SnAl2Ga3KP6 in P3m1 (temperature: 300) was studied in Boltzmann equation in the hybrid HSE06, where its mean lattice thermal conductivity at 300 K by the Boltzmann equation in HSE06 equals 13.33 W/(m K), its lattice thermal conductivity in HSE06 at 300 K in the worst direction equals 2.24 W/(m K), its ratio of the lattice thermal conductivity in HSE06 at 300 K in the best direction to that in the worst equals 8.4, its mean width of the phonons, as a share of their frequency, in HSE06 at 300 K equals 0.6 % and its share of the lattice thermal conductivity that is tunnelling between modes at 300 K by the Boltzmann equation in HSE06 equals 0.59 %.
Within Boltzmann equation in the hybrid HSE06, Cr2S3 in R-3c (temperature: 300) (remark: without scattering by spins) is found to have a mean lattice thermal conductivity at 300 K by the Boltzmann equation in HSE06 of 27.90 W/(m K), a lattice thermal conductivity in its worst direction at 300 K by the Boltzmann equation in HSE06 of 25.26 W/(m K) and a ratio of the best direction's lattice thermal conductivity to the worst's at 300 K by the Boltzmann equation in HSE06 of 1.31. As measured, Cr2S3 (phase not stated) has a thermal conductivity of 2.43 W/(m K).
HfAs2S2 in R-3m (temperature: 300) was studied in Boltzmann equation in the hybrid HSE06+D3 (remark: without scattering by electrons), where its mean lattice thermal conductivity at 300 K by the Boltzmann equation in HSE06 equals 18.17 W/(m K), its lattice thermal conductivity in its worst direction at 300 K by the Boltzmann equation in HSE06 equals 1.27 W/(m K) and its ratio of the best direction's lattice thermal conductivity to the worst's at 300 K by the Boltzmann equation in HSE06 equals 21.05.